r²SCAN+U predicts that monoclinic Ac₂MgCrO₆ [P2₁/c] has a mean combined spin moment of each Cr atom and the polarization it induces of 2 μB. r²SCAN predicts that rhombohedral KCrSe₂ [R-3m] has a mean combined spin moment of each Cr atom and the polarization it induces of 3 μB.